C₁₄H₁₂O₄ (P1̄) by r2SCAN+rVV10 shifted to the HSE06 gap => principal refractive index at 589 nm (34° from b) 1.62, refractive index n at 10° from [100] (λ = 589 nm) 1.85, refractive index at 589 nm at 37° to the c axis 2.20
Ba₂SnTe₂F₂ (P4̄m2) by r2SCAN+rVV10 shifted to the HSE06 gap => n_⊥c (λ = 589 nm) 2.89, refractive index along the c axis at 589 nm 3.15
C₁₀H₇BF₂N₂O₂ (P1̄) by r2SCAN+rVV10 shifted to the HSE06 gap => refractive index n at 51° from [100] (λ = 589 nm) 1.48, refractive index n at 39° from [100] (λ = 589 nm) 1.87, principal refractive index at 589 nm (41° from b) 2.40
Ba3MgPa2O9 (P-3m1) by r2SCAN shifted to the HSE06 gap + SOC => n_⊥c (λ = 589 nm) 1.97, refractive index along the c axis at 589 nm 1.99
InGaUCl₆ (P3̄1c) by r2SCAN+U shifted to the HSE06 gap => n_⊥c (λ = 589 nm) 1.93, refractive index along the c axis at 589 nm 1.87
K₃Y₃USe₈ (R3̄m) by r2SCAN+rVV10 shifted to the HSE06 gap => n_⊥c (λ = 589 nm) 2.31, refractive index along the c axis at 589 nm 2.12
Tl₂CuCdBr₆ (I4/m) by r2SCAN+rVV10 shifted to the HSE06 gap => n_⊥c (λ = 589 nm) 2.27, refractive index along the c axis at 589 nm 2.33
Cs2AgBaBr5 (Cmc21) by r2SCAN+rVV10 shifted to the HSE06 gap => RI at 589 nm (along a) 1.81, b-axis refractive index at 589 nm 1.79, refractive index along the c axis at 589 nm 1.78
RaTe₃ (P4̄2₁m) by r2SCAN+rVV10 shifted to the HSE06 gap => n_⊥c (λ = 589 nm) 3.94, refractive index along the c axis at 589 nm 4.50
Cs₂MgPo₂ (Ibam) by r2SCAN+rVV10 shifted to the HSE06 gap => RI at 589 nm (along a) 2.35, b-axis refractive index at 589 nm 2.36, refractive index along the c axis at 589 nm 2.43
Pb(BF₄)Br (C2/m) by r2SCAN shifted to the HSE06 gap + SOC => b-axis refractive index at 589 nm 1.62, refractive index at 589 nm at 30° to the c axis 1.85, refractive index n at 48° from [100] (λ = 589 nm) 1.89
SrCa2PbBr8 (P2/m) by r2SCAN shifted to the HSE06 gap + SOC => refractive index at 589 nm at 29° to the c axis 1.93, refractive index n at 29° from [100] (λ = 589 nm) 1.94, b-axis refractive index at 589 nm 1.96
C12H14CuF3O2 (P-1) by r2SCAN+rVV10 shifted to the HSE06 gap => refractive index n at 4° from [100] (λ = 589 nm) 1.53, principal refractive index at 589 nm (52° from b) 1.75, refractive index at 589 nm at 36° to the c axis 1.92
KGe₂N₃ (Cmc2₁) by r2SCAN shifted to the HSE06 gap => RI at 589 nm (along a) 2.24, b-axis refractive index at 589 nm 2.14, refractive index along the c axis at 589 nm 2.14
La₃MnO₆ (Cmc2₁) by r2SCAN+U shifted to the HSE06 gap => RI at 589 nm (along a) 2.12, b-axis refractive index at 589 nm 2.10, refractive index along the c axis at 589 nm 2.14
MgCdGe₂P₄ (I4̄) by r2SCAN shifted to the HSE06 gap => n_⊥c (λ = 589 nm) 3.46, refractive index along the c axis at 589 nm 3.54
CaLaV₂O₆ (Pm) by r2SCAN+U shifted to the HSE06 gap => refractive index at 589 nm at 39° to the c axis 2.88, refractive index n at 39° from [100] (λ = 589 nm) 1.84, b-axis refractive index at 589 nm 2.47
C₈H₆EuNO₈ (P1̄) by r2SCAN+rVV10 shifted to the HSE06 gap => principal refractive index at 589 nm (14° from b) 1.58, refractive index n at 25° from [100] (λ = 589 nm) 1.74, refractive index at 589 nm at 57° to the c axis 1.97
K4HgP2 (R-3m) by r2SCAN+rVV10 shifted to the HSE06 gap => n_⊥c (λ = 589 nm) 2.25, refractive index along the c axis at 589 nm 3.51
RaThN2 (P63/mmc) by r2SCAN shifted to the HSE06 gap => n_⊥c (λ = 589 nm) 2.98, refractive index along the c axis at 589 nm 3.24
Tl2AgScCl6 (R-3) by r2SCAN+rVV10 shifted to the HSE06 gap => n_⊥c (λ = 589 nm) 2.02, refractive index along the c axis at 589 nm 1.99
V₂O₃F₃ (C2) by r2SCAN+U shifted to the HSE06 gap => b-axis refractive index at 589 nm 1.99, refractive index n at 51° from [100] (λ = 589 nm) 2.07, refractive index at 589 nm at 36° to the c axis 2.85
K₃NaMo₂O₈ (C2/c) by r2SCAN shifted to the HSE06 gap => n(589 nm) nearly ⊥ bc 1.79, b-axis refractive index at 589 nm 1.80, refractive index at 589 nm at 6° to the c axis 1.82
K₅AuO₂I₂ (Pbam) by r2SCAN+rVV10 shifted to the HSE06 gap => RI at 589 nm (along a) 1.88, b-axis refractive index at 589 nm 1.89, refractive index along the c axis at 589 nm 1.84
NH₄B₆PO₁₀(OH)₄·H₂O (P1̄) by r2SCAN+rVV10 shifted to the HSE06 gap => refractive index n at 33° from [100] (λ = 589 nm) 1.46, principal refractive index at 589 nm (44° from b) 1.54, refractive index at 589 nm at 39° to the c axis 1.55
BiAm₃Sn₄O₁₄ (R3̄m) by r2SCAN shifted to the HSE06 gap => n_⊥c (λ = 589 nm) 2.13, refractive index along the c axis at 589 nm 2.02
Rb₂LaPuSe₄ (P2/m) by r2SCAN+rVV10 shifted to the HSE06 gap => refractive index n for 589 nm light polarised almost normal to the a–b plane 2.17, refractive index n at 4° from [100] (λ = 589 nm) 2.38, b-axis refractive index at 589 nm 2.46
La₄Co₃MnO₁₂ (P1̄) by r2SCAN+U shifted to the HSE06 gap => principal refractive index at 589 nm (30° from b) 2.09, refractive index at 589 nm at 33° to the c axis 2.25, refractive index n at 35° from [100] (λ = 589 nm) 2.27
Ba3FeN3 (P63/m) by r2SCAN shifted to the HSE06 gap => n_⊥c (λ = 589 nm) 2.25, refractive index along the c axis at 589 nm 2.42
K₆PaO₆ (R3̄) by r2SCAN shifted to the HSE06 gap => n_⊥c (λ = 589 nm) 1.93, refractive index along the c axis at 589 nm 3.04
RbLiPaS₃ (P2₁/m) by r2SCAN+rVV10 shifted to the HSE06 gap => refractive index n at 33° from [100] (λ = 589 nm) 2.03, principal refractive index at 589 nm (54° from b) 2.32, principal refractive index at 589 nm (36° from b) 2.35
HfSe3 (Cmcm) by r2SCAN+rVV10 shifted to the HSE06 gap => RI at 589 nm (along a) 4.28, b-axis refractive index at 589 nm 3.00, refractive index along the c axis at 589 nm 3.81